DFT results

| formula | symmetry | case | functional | remark | result |
|---|---|---|---|---|---|
| K2AtBr | R-3m | - | r²SCAN+rVV10 | - | conduction-band effective mass 0.33 m₀ |
| Ba4Hf3O10 | I4/mmm | - | PBE0 | - | formation energy from the elements -3.39 eV per atom |
| ordered Ga0.2Al0.8P | Imm2 | aluminum-on-gallium antisite, Δμ at the growth limit of lowest defect ΔH_f | r²SCAN with HSE06 band edges | - | ΔH_f (E_F = E_VBM + E_g/2) -0.03 eV |
| RhIrO4 | Cmmm | - | r2SCAN meta-GGA | - | formation energy from the elements -0.98 eV per atom |
| Sc3PdAg2 (101) surface | P4/mmm | 9.5 Å slab | PET-OMat-S (machine-learned potential) | - | surface energy σ 1.19 J/m2 |
| Ag(111) on Sr-ended SrVO3(001) (cubic perovskite structure) | - | - | r²SCAN+rVV10 | - | work of separation (WoS) 0.90 J/m2; work of adhesion W_ad (at most 2γ_metal) 0.90 J/m2; contact angle (CA) 106 degrees |
| AuSbO4 | P2/m | - | r²SCAN+rVV10 | - | calculated VBM–CBM gap 1.68 eV |
| DyPaS4 | P2/m | - | r²SCAN+rVV10 shifted to the HSE06 gap | 4f levels left out | calculated absorption edge offset above E_g 0.33 eV; direct-transition absorption onset at α = 10 × 10⁴ cm⁻¹ 3.00 eV; α at 589 nm (direct transitions only) 0.00 per μm; ideal solar cell efficiency η (thickness L = 0.5 μm, direct absorption) 7.9 % |
| InAl2NP2 | Imm2 | -1.5% equibiaxial strain in (001) | PET-OMat-S (machine-learned potential) | - | mean atomic volume 18.4 Å³/atom |
| Mn3Ir | Pmmn | - | r2SCAN meta-GGA | - | bare intraband plasma frequency ħω_p 3.47 eV; minimum unscreened ħω_p over polarizations 3.19 eV; fraction of incident sunlight absorbed by an opaque specimen 43 %; daylight transmission at 10 nm thickness 21 %; mean interband ε″ (800–2500 nm) 38 |
| V4OF11 | P1 | - | r²SCAN+U | - | average Bader volume per V atom 7.5 Å³; average Bader volume per O atom 14.7 Å³; average Bader volume per F atom 14.0 Å³ |
| LiScMo2O8 | P-3m1 | - | r2SCAN meta-GGA | - | formation energy from the elements -2.52 eV per atom |
| Ni5Te2O12 | C2 | - | r²SCAN+U | - | occupation n_3d per Ni atom 8.2; occupied Ni 3d band center relative to the valence band maximum -3.24 eV; occupation n_5s per Te atom 0.7; occupied Te 5s band center relative to the valence band maximum -10.15 eV; occupation n_5p per Te atom 1.2; occupied Te 5p band center relative to the valence band maximum -6.14 eV |
| Cu7Sn | Fm-3m | - | r2SCAN meta-GGA | - | bare intraband plasma frequency ħω_p 6.51 eV; lowest plasmon energy ħω_pl 12.26 eV; plasmonic FOM (−Re ε/Im ε) at 633 nm 1.4; fraction of incident sunlight absorbed by an opaque specimen 23 %; daylight transmission at 10 nm thickness 36 %; mean interband ε″ (800–2500 nm) 43 |
| BSeF | R3m | - | PET-MAD-S 1.6+D3(BJ) (machine-learned potential) | - | mean atomic volume 15.7 Å³/atom |
| Ca2B2O5 (calcium pyroborate) | P21/c | free carriers (electrons) | HSE06+SOC | - | maximum power factor divided by relaxation time at room temperature 3.0 ×10¹⁰ W/(m K² s); maximum power factor divided by relaxation time at 600 K 8.6 ×10¹⁰ W/(m K² s); maximum power factor divided by relaxation time at 900 K 15 ×10¹⁰ W/(m K² s) |
| Hf3Re2Zn | P4/mmm | - | r2SCAN meta-GGA | - | mean atomic volume 17.7 Å³/atom |
| Nb4GeC2Sb | P-6m2 | - | r2SCAN meta-GGA | - | mean atomic volume 15.1 Å³/atom |
| BaCu10O6 | P42212 | - | r²SCAN+U | - | calculated lowest direct bandgap 1.18 eV; calculated E_g^SOC 1.14 eV |
| Sr2Mg5Zn4 | C2/m | - | r2SCAN meta-GGA | - | Drude plasma energy ħΩ_p 4.27 eV; √⟨v_F²⟩ 5.68 ×10⁵ m/s; λ × ρ_0 16.5 ×10⁻¹⁶ Ω m²; smallest principal plasma frequency 3.92 eV; largest principal plasma frequency 4.87 eV; ρλ product along the best axis 12.9 ×10⁻¹⁶ Ω m² |
| Sr4HgPb2 | R-3m | potassium atom occupying a strontium lattice site (7-fold site), substitution level 1/16 | MS-B86bl | - | calculated E_LUMO − E_HOMO 0.000 eV |
| IrPdIn2 | Fm-3m | - | r2SCAN meta-GGA | - | wavelength of the reflectance dip 450 nm; reflectivity at the dip 33 % |
| Ca2MgSb2 | Cmc21 | - | r²SCAN+rVV10 | - | linear pressure coefficient of E_g -246 meV/GPa; calculated volumetric deformation potential of the energy gap 7.59 eV; calculated derivative of the smallest direct gap with respect to ln V 6.19 eV; modulus of hydrostatic compression 30.9 GPa |
| Mg2ZrAg3 | P4/mmm | - | r2SCAN meta-GGA | - | absolute value of the nuclear quadrupole coupling constant of zirconium 7.73 MHz; highest pure quadrupole resonance frequency of zirconium 2.32 MHz |